r²SCAN predicts that La₃SmAl₂ in P2₁/m, monoclinic has a unit-cell volume of 360.6 Å³ and a number of atoms in the cell of 12.
PET-MAD-S 1.6 (machine-learned potential) predicts that Ti₅Al in P-62m, hexagonal has a unit-cell volume of 101.7 Å³, a number of formula units Z of 1 and a volume per atom of 16.95 Å³.
HSE06+D3 gives C₁₃H₆S₁₂ in P-1, triclinic a unit-cell volume of 987.1 Å³, a number of atoms in the cell of 62 and a volume per atom of 15.92 Å³.
PET-OMat-S (machine-learned potential) predicts that V5CrFe4 in P4/mmm has a unit-cell volume (Z = 1) of 119.7 Å³.
DFT-LDA predicts that IrZnCuGa in F-43m, cubic has a unit-cell volume (16 atoms) of 207.2 Å³.
r2SCANh gives Mg₈Nb₇O₂₃(SO₄)N in Pm, monoclinic a unit-cell volume (Z = 1) of 581.2 Å³ and a volume per atom of 13.21 Å³.
GGA-PBEsol gives V₂Ti₂O₇ in P-1, triclinic a unit-cell volume (Z = 1) of 128.9 Å³.
GGA-PBEsol predicts that MgTi₂C in R3m, rhombohedral has a unit-cell volume (hexagonal axes, 12 atoms) of 181.8 Å³.
HSE gives Sr₃Ti₂HfO₉ in P-3m1, trigonal a unit-cell volume of 187.5 Å³, a number of atoms in the cell of 15 and a volume per atom of 12.50 Å³.
r²SCAN predicts that Cr₂PdAu₈ in Immm, orthorhombic has a unit-cell volume of 384.1 Å³, a number of formula units Z of 2 and a volume per atom of 17.46 Å³.
GGA-PBE gives PtPdSn₈ in C222, orthorhombic a unit-cell volume of 494.9 Å³ and a number of atoms in the cell of 20.
PBE+D3(BJ) gives selenium in C2, monoclinic a unit-cell volume (6 atoms) of 146.6 Å³.
r²SCAN predicts that HfAuZn in P-6m2 has a unit-cell volume of 52.26 Å³, a number of formula units Z of 1 and a volume per atom of 17.42 Å³.
vdW-DF-cx gives AuIn₂ in Fm-3m, cubic a unit-cell volume (Z = 4) of 282.8 Å³ and a volume per atom of 23.57 Å³.
r²SCAN gives SrCaAuSb in I-4m2, tetragonal a unit-cell volume (Z = 2) of 227.8 Å³.
PET-OMat-S (machine-learned potential) predicts that FeCu₂In₄ in Fmmm, orthorhombic has a unit-cell volume of 521.2 Å³ and a number of atoms in the cell of 28.
DFT-LDA predicts that Hf3Sb in Pm-3m has a unit-cell volume of 80.91 Å³ and a number of atoms in the cell of 4.
PET-MAD-S 1.6 (machine-learned potential) predicts that Li4NbSnF12 in C2/m has a unit-cell volume of 382.5 Å³ and a number of atoms in the cell of 36.
r²SCAN gives LiSmSe2 in P3m1 a unit-cell volume of 106.4 Å³ and a number of atoms in the cell of 4.
r2SCAN+D4 predicts that K₃NaAg₂Te₃ in Amm2, orthorhombic has a unit-cell volume (18 atoms) of 532.9 Å³ and a volume per atom of 29.60 Å³.
r²SCAN gives In₈ZrRu(BO₃)₁₀ in P-1, triclinic a unit-cell volume (Z = 1) of 520.5 Å³.
r²SCAN predicts that ClF5 in Cmc21 has a unit-cell volume (Z = 4) of 348.7 Å³ and a volume per atom of 14.53 Å³.
HSE predicts that ZnHfS₃ in R-3c, rhombohedral has a unit-cell volume (hexagonal axes, 30 atoms) of 629.5 Å³ and a volume per atom of 20.98 Å³.
PET-OMat-S (machine-learned potential) gives NiAgZn₄ in C2/m, monoclinic a unit-cell volume (12 atoms) of 171.7 Å³ and a volume per atom of 14.31 Å³.